First-principles data

Q: What does r2SCAN give for RbLi6SbO6 (R-3m)?
A: The unit cell volume (hexagonal axes) is 427.1 Å³ and the number of formula units Z is 3.

Task: estimate the MACE-MPA-0 (machine-learned potential) result for W2In2PC (Amm2).
Answer: cell volume V (Z = 2) 201.8 Å³ and volume per atom 16.82 Å³

Task: estimate the PET-OMat-S (machine-learned potential) result for RuRhAgAl (F-43m).
Answer: cell volume (16 atoms) 236.3 Å³ and volume per atom 14.77 Å³

Task: estimate the r2SCAN+rVV10 result for PbCd7Be8Te16 (P-4).
Answer: unit cell volume (Z = 1) 905.9 Å³ and volume per atom 28.31 Å³

Task: estimate the r2SCAN result for Zr2CSb (R-3m).
Answer: conventional cell volume (hexagonal axes) 219.2 Å³ and number of atoms in the cell 12

Task: estimate the MACE-MPA-0 (machine-learned potential) result for LiBaP (P-6m2).
Answer: unit cell volume (Z = 1) 77.80 Å³

Q: What does HSE06 give for LaZnAuAg (R3m)?
A: The unit cell volume (hexagonal axes) is 271.6 Å³ and the number of formula units Z is 3.

Task: estimate the PET-OMAD-S (machine-learned potential) result for YHf2B6 (R-3m).
Answer: unit-cell volume (hexagonal axes) 280.1 Å³ and number of atoms in the cell 27

Q: What does MACE-MPA-0+D3(BJ) (machine-learned potential) give for CdMg3O4 (Amm2)?
A: The unit cell volume (16 atoms) is 216.6 Å³ and the volume per atom is 13.54 Å³.

Q: What does SevenNet-0+D3(BJ) (machine-learned potential) give for Ca2PbO3 (P-3m1)?
A: The unit-cell volume is 89.93 Å³, the number of atoms in the cell is 6 and the volume per atom is 14.99 Å³.

Task: estimate the PET-OMat-S (machine-learned potential) result for Ti4N5 (I4/m).
Answer: unit cell volume 185.9 Å³ and number of atoms in the cell 18

Task: estimate the r2SCAN result for Ag2BiO4 (C2/c).
Answer: cell volume V (Z = 4) 372.4 Å³

Task: estimate the PBEsol result for Ni3Te4 (R-3m).
Answer: volume of the conventional unit cell (hexagonal axes) 410.9 Å³ and number of atoms in the cell 21

Q: What does SG4 give for MgHgO2 (R-3m)?
A: The unit cell volume (hexagonal axes) is 159.9 Å³, the number of formula units Z is 3 and the volume per atom is 13.33 Å³.

Q: What does r2SCAN+rVV10 give for TaTe5 (Cmcm)?
A: The cell volume V is 759.4 Å³, the number of atoms in the cell is 24 and the volume per atom is 31.64 Å³.

Task: estimate the vdW-DF3-opt2 result for La2NiZnO6 (C2/m).
Answer: cell volume V 231.6 Å³, number of formula units Z 2 and volume per atom 11.58 Å³